Formula & Symmetry & Theory & Result \\
\hline
Hf8Ag2CuNi & I4/mmm & SevenNet-l3i5 (machine-learned potential) & cell volume V (Z = 2) 468.7 Å³ \\
HfSn$_7$B$_4$N$_4$ & Cm & PET-OMat-S (machine-learned potential) & cell volume V (32 atoms) 551.5 Å³ \\
PbSiC$_2$ & P3m1 & PBE & cell volume V 57.38 Å³; number of atoms in the cell 4 \\
SiGeC$_2$ & P$\bar{4}$m2 & MACE-MPA-0+D3(BJ) (machine-learned potential) & cell volume V (4 atoms) 44.77 Å³ \\
Ba$_2$Cu$_2$HfSeS$_4$ & C2/m & r2SCAN & cell volume V 460.8 Å³; number of atoms in the cell 20; volume per atom 23.04 Å³ \\
WCo & Pmma & HSE06 & cell volume V 50.62 Å³; number of formula units Z 2 \\
Be$_3$TeSe$_2$ & Cmc2$_1$ & r2SCAN+rVV10 & cell volume V (Z = 4) 450.0 Å³; volume per atom 18.75 Å³ \\
HgZnSeTe & R3m & Stillinger-Weber (force field) & cell volume V (hexagonal axes) 338.7 Å³; number of formula units Z 3 \\
LaPt$_5$ & P6/mmm & SevenNet-l3i5 (machine-learned potential) & cell volume V (6 atoms) 114.7 Å³; volume per atom 19.11 Å³ \\
tetragonal scheelite KO$_4$I & - & LDA & cell volume V (Z = 4) 374.0 Å³; volume per atom 15.58 Å³ \\
BeZnIBr$_3$ & P1 & HSE06+D3 & cell volume V 198.0 Å³; number of formula units Z 1 \\
L10 PtHg & - & revPBE+D3 & cell volume V 34.22 Å³; number of formula units Z 1 \\
Eu$_2$SiO$_4$ & Cmcm & r2SCAN & cell volume V (28 atoms) 415.0 Å³ \\
Pb2ZrO4 & P42/mbc & HSE06 & cell volume V 514.1 Å³; number of formula units Z 4 \\
IrZn$_2$ & Fm$\bar{3}$m & revTPSS & cell volume V (12 atoms) 192.2 Å³; volume per atom 16.01 Å³ \\
RbGaTe$_2$ & I$\bar{4}$2d & HSE06+D3 & cell volume V 555.4 Å³; number of formula units Z 4 \\
cubic Rb$_2$Te & - & r2SCAN & cell volume V 626.9 Å³; number of atoms in the cell 12; volume per atom 52.24 Å³ \\
FeF4 & P21/c & r2SCANh & cell volume V 124.8 Å³; number of formula units Z 2; volume per atom 12.48 Å³ \\
K$_2$C$_2$O$_5$ & Pmc2$_1$ & r2SCAN & cell volume V 254.3 Å³; number of formula units Z 2; volume per atom 14.13 Å³ \\
ZnCdSnGeAs$_4$ & P1 & r2SCAN & cell volume V 607.7 Å³; number of formula units Z 3; volume per atom 25.32 Å³ \\
Ni$_{31}$MnO$_{32}$ & P2/m & r2SCAN+U & cell volume V (64 atoms) 588.8 Å³; volume per atom 9.200 Å³ \\
Cs2RbGaF6 & C2/m & PET-MAD-S 1.6+D3(BJ) (machine-learned potential) & cell volume V (Z = 2) 377.6 Å³ \\
Sr$_3$TlSn$_3$Bi & Pm & r2SCAN & cell volume V (8 atoms) 267.8 Å³; volume per atom 33.47 Å³ \\
HfSnSe$_2$Te$_2$ & P3m1 & rev-vdW-DF2 & cell volume V (12 atoms) 340.0 Å³; volume per atom 28.33 Å³ \\